DFT results

Crystal & Space group & Functional & Result \\
\hline
barium hafnium oxide Ba$_4$HfO$_6$ & R-3c & PBE & cell volume V (hexagonal axes) 1223 Å³; number of atoms in the cell 66 \\
titanium vanadium oxide TiVO$_4$ & Pnc2 & r2SCAN & unit cell volume (Z = 2) 119.0 Å³ \\
BaAgInGa$_2$ intermetallic & Imm2 & SevenNet-l3i5 (machine-learned potential) & conventional cell volume 252.6 Å³; number of formula units Z 2 \\
Ta$_2$ON$_2$ & Cmc2$_1$ & r2SCAN & unit cell volume 456.4 Å³; number of formula units Z 8 \\
barium scandium titanium oxide Ba$_3$ScTi$_2$O$_9$ & P-3m1 & r2SCAN & unit cell volume (Z = 1) 200.7 Å³ \\
ZnTe & P63mc & Stillinger-Weber (force field) & conventional cell volume 227.1 Å³; number of formula units Z 4 \\
titanium rhenium carbide Ti$_3$ReC$_4$ & R-3m & r2SCAN & conventional cell volume (hexagonal axes) 241.4 Å³; number of formula units Z 3; volume per atom 10.06 Å³ \\
hafnium molybdenum nitride HfMoN$_2$ & P-6m2 & PET-OMat-S (machine-learned potential) & unit cell volume 88.76 Å³; number of atoms in the cell 8; volume per atom 11.09 Å³ \\
manganese selenide Mn$_2$Se$_3$ & R-3 & MACE-MPA-0 (machine-learned potential) & volume of the unit cell (hexagonal axes) 627.3 Å³; number of formula units Z 6; volume per atom 20.91 Å³ \\
Ag$_3$In intermetallic & P-3m1 & LDA & volume of the unit cell (4 atoms) 70.99 Å³; volume per atom 17.75 Å³ \\
SiGe$_7$ & P3m1 & PBEsol & unit cell volume 180.3 Å³; number of formula units Z 1; volume per atom 22.53 Å³ \\
bismuth copper selenide BiCuSe$_2$ & P6$_3$mc & r2SCAN+rVV10 & cell volume 192.8 Å³; number of atoms in the cell 8 \\
calcium tin iodide CaSnI & R-3m & r2SCAN+rVV10 & unit-cell volume (hexagonal axes) 631.3 Å³; number of formula units Z 6 \\
Ni$_3$Cu$_5$ intermetallic & P4mm & PBEsol & volume of the unit cell (8 atoms) 87.91 Å³ \\
CuHgO2 & P3m1 & RPBE & unit cell volume 60.67 Å³; number of formula units Z 1 \\
barium nickel fluoride BaNi$_2$F$_6$ & Fm-3m & r2SCAN & unit-cell volume (36 atoms) 505.8 Å³ \\
Sn$_3$Ge$_2$Si & P3m1 & MACE-MPA-0 (machine-learned potential) & cell volume 171.4 Å³; number of formula units Z 1 \\
cubic SrZrO$_3$ & Pm-3m & vdW-DF-C09 & volume of the conventional unit cell 70.92 Å³; number of formula units Z 1 \\
rubidium lithium tungsten oxide RbLiWO$_4$ & I-4 & PET-OMat-S (machine-learned potential) & unit cell volume 279.3 Å³; number of atoms in the cell 14 \\
BaCoIO6 & C2/m & r2SCAN+U & unit cell volume (36 atoms) 511.9 Å³ \\
SrCaNb2O6 & P4/mmm & PBEsol & unit-cell volume 130.0 Å³; number of formula units Z 1 \\
kotulskite (PdTe) & P63/mmc & N12 & volume of the conventional unit cell 83.70 Å³; number of atoms in the cell 4; volume per atom 20.92 Å³ \\
Cs$_2$SbOF$_5$ & I4mm & LDA & conventional cell volume 358.4 Å³; number of formula units Z 2 \\
lanthanum iron rhodium oxide La$_2$FeRhO$_6$ & R-3 & SOGGA & unit cell volume (hexagonal axes, 30 atoms) 355.5 Å³ \\